DFT results

- Cu2Hf2O5 in P21/c: r2SCAN meta-GGA unit cell volume (72 atoms) 956.2 Å³
- Pt2GeSi in P4mm: MACE-MPA-0 (machine-learned potential) unit cell volume 61.20 Å³, number of formula units Z 1
- L12 Ni3Ge in Pm-3m: r2SCAN meta-GGA unit cell volume (4 atoms) 44.08 Å³
- Si5C3 in Cm: Tersoff (force field) unit cell volume (16 atoms) 199.2 Å³
- Hg$_2$Mg$_4$STe$_5$ in No. 156: HSE03+SOC unit cell volume 308.2 Å³, number of atoms in the cell 12
- Ti$_3$W$_4$ in No. 42: EAM (force field) unit cell volume 464.7 Å³, number of formula units Z 4, volume per atom 16.60 Å³
- MgPt$_3$ in No. 221: EAM (force field) unit cell volume (Z = 1) 62.43 Å³, volume per atom 15.61 Å³
- F$_6$SnZr in No. 225: r2SCAN meta-GGA unit cell volume 688.0 Å³, number of formula units Z 4
- Sn3Ge5Si2O20 in Cmm2: r2SCAN meta-GGA unit cell volume (60 atoms) 586.2 Å³
- Ag$_{12}$Mo$_4$O$_{17}$ in No. 10: r2SCAN meta-GGA unit cell volume 491.7 Å³, number of atoms in the cell 33, volume per atom 14.90 Å³
- Ca2PbSnO6 in C2/m: PBE+D3(BJ) unit cell volume 272.3 Å³, number of atoms in the cell 20, volume per atom 13.61 Å³
- CsO$_4$Rb$_2$Re in No. 82: SevenNet-0 (machine-learned potential) unit cell volume 374.6 Å³, number of formula units Z 2
- CMo$_3$Zn$_2$ in No. 213: r2SCAN meta-GGA unit cell volume 316.1 Å³, number of atoms in the cell 24, volume per atom 13.17 Å³
- Al$_2$As$_3$Ga$_2$Sb in No. 160: PET-MAD-S 1.6 (machine-learned potential) unit cell volume (hexagonal axes) 583.7 Å³, number of formula units Z 3, volume per atom 24.32 Å³
- Al$_3$In$_2$N$_4$Sb in No. 44: optB88-vdW unit cell volume 315.3 Å³, number of formula units Z 2
- Ba$_2$InSe$_5$Y in No. 36: revTPSS unit cell volume 1076 Å³, number of formula units Z 4